Simulation summary

| compound | symmetry | method | result |
|---|---|---|---|
| orthorhombic Ce2Ni2Sn | Immm, #71 | r2SCAN | bulk resistivity times mean free path along the axis where the product is largest 23.9 ×10⁻¹⁶ Ω m²; transport spin polarisation 4 % |
| orthorhombic Y2Au5Zn5 | Pmmm, #47 | r2SCAN | bulk resistivity times mean free path along the axis where the product is largest 19.5 ×10⁻¹⁶ Ω m² |
| orthorhombic YMn2GaC | Cmcm, #63 | r2SCAN | bulk resistivity times mean free path along the axis where the product is largest 70.5 ×10⁻¹⁶ Ω m² |
| tetragonal Hf2ZrRu3 | P4/mmm, #123 | r2SCAN | bulk resistivity times mean free path along the axis where the product is largest 21.7 ×10⁻¹⁶ Ω m² |
| monoclinic Y3NiPd2 | P21/m, #11 | r2SCAN | bulk resistivity times mean free path along the axis where the product is largest 25.4 ×10⁻¹⁶ Ω m² |
| orthorhombic CaAu3Bi | Cmcm, #63 | r2SCAN | bulk resistivity times mean free path along the axis where the product is largest 20.4 ×10⁻¹⁶ Ω m² |
| orthorhombic Sc6TiRh5 | Cmmm, #65 | r2SCAN | bulk resistivity times mean free path along the axis where the product is largest 28.7 ×10⁻¹⁶ Ω m² |
| orthorhombic Sc2AlB6 | Pbam, #55 | r2SCAN | bulk resistivity times mean free path along the axis where the product is largest 65.4 ×10⁻¹⁶ Ω m² |
| monoclinic Sr4IrZn | C2/c, #15 | r2SCAN | bulk resistivity times mean free path along the axis where the product is largest 52.6 ×10⁻¹⁶ Ω m² |
| rhombohedral La6RuIr2Au | R3, #146 | r2SCAN | bulk resistivity times mean free path along the axis where the product is largest 33.5 ×10⁻¹⁶ Ω m² |
| monoclinic Er3Cu4Sn4 | C2/m, #12 | r2SCAN | bulk resistivity times mean free path along the axis where the product is largest 48.4 ×10⁻¹⁶ Ω m² |
| TiPd6Ag | P4/mmm | r2SCAN | bulk resistivity times mean free path along the axis where the product is largest 13.2 ×10⁻¹⁶ Ω m² |
| tetragonal ScPd2Pt5 | I4/mmm, #139 | r2SCAN | bulk resistivity times mean free path along the axis where the product is largest 19.2 ×10⁻¹⁶ Ω m² |
| hexagonal LiTa3B8 | P6/mmm, #191 | r2SCAN | bulk resistivity times mean free path along the axis where the product is largest 58.9 ×10⁻¹⁶ Ω m² |
| hexagonal Co2AsTe | P-6m2, #187 | r2SCAN | bulk resistivity times mean free path along the axis where the product is largest 15.7 ×10⁻¹⁶ Ω m²; transport spin polarisation 52 % |
| orthorhombic Sc3Zr2Zn3 | Immm, #71 | r2SCAN | bulk resistivity times mean free path along the axis where the product is largest 24.9 ×10⁻¹⁶ Ω m² |
| tetragonal LaMnNiSi2 | I-4m2, #119 | r2SCAN | bulk resistivity times mean free path along the axis where the product is largest 23.9 ×10⁻¹⁶ Ω m²; transport spin polarisation 82 % |
| MoFe3Pt4 | Pmma | r2SCAN | bulk resistivity times mean free path along the axis where the product is largest 23.1 ×10⁻¹⁶ Ω m²; transport spin polarisation 19 % |
| BaIr2As2 | C2/c | r2SCAN | bulk resistivity times mean free path along the axis where the product is largest 62.7 ×10⁻¹⁶ Ω m² |
| monoclinic La2Co2Ga2C | C2/m, #12 | r2SCAN | bulk resistivity times mean free path along the axis where the product is largest 43.7 ×10⁻¹⁶ Ω m² |
| V2RhC | R3m | r2SCAN | bulk resistivity times mean free path along the axis where the product is largest 23.7 ×10⁻¹⁶ Ω m² |
| tetragonal Pt5GaSn | P4/mmm, #123 | r2SCAN | bulk resistivity times mean free path along the axis where the product is largest 15.6 ×10⁻¹⁶ Ω m² |
| orthorhombic Zr3Pt3ZnAl2 | Amm2, #38 | r2SCAN | bulk resistivity times mean free path along the axis where the product is largest 79.6 ×10⁻¹⁶ Ω m² |
| tetragonal VMn3Ir12 | P4/mmm, #123 | r2SCAN | bulk resistivity times mean free path along the axis where the product is largest 13.7 ×10⁻¹⁶ Ω m²; transport spin polarisation 8 % |
| Sc4CoIr2Zn | R-3m | r2SCAN | bulk resistivity times mean free path along the axis where the product is largest 56.3 ×10⁻¹⁶ Ω m² |
| SrPd2F11 | I4/mcm | r2SCAN | bulk resistivity times mean free path along the axis where the product is largest 177 ×10⁻¹⁶ Ω m²; transport spin polarisation -100 % |
| MgPd6As4 | P-6m2 | r2SCAN | bulk resistivity times mean free path along the axis where the product is largest 25.6 ×10⁻¹⁶ Ω m² |
| hexagonal Ti6BTe2 | P-62m, #189 | r2SCAN | bulk resistivity times mean free path along the axis where the product is largest 22.1 ×10⁻¹⁶ Ω m²; transport spin polarisation 21 % |
| LaNi3Si2 | P63/mmc | r2SCAN | bulk resistivity times mean free path along the axis where the product is largest 18.7 ×10⁻¹⁶ Ω m² |
| Sc6NiGa3 | P21/m | r2SCAN | bulk resistivity times mean free path along the axis where the product is largest 48.3 ×10⁻¹⁶ Ω m² |
| TiIn | Pmma | r2SCAN | bulk resistivity times mean free path along the axis where the product is largest 43.5 ×10⁻¹⁶ Ω m² |
| orthorhombic Sc5Rh6Ga | Immm, #71 | r2SCAN | bulk resistivity times mean free path along the axis where the product is largest 30.5 ×10⁻¹⁶ Ω m² |